First-principles data

When the CoHfP(210) surface in Pnma is calculated with RPBE (remark: on (210), next to Co, Hf and P), the DFT-RPBE energy of side-by-side N₂ dissociation products is 0.82 eV.